Computed values

1. ScHfPt4Al2 (P-6m2): DFT (r2SCAN) electronic DOS at the Fermi energy 0.55 per eV per atom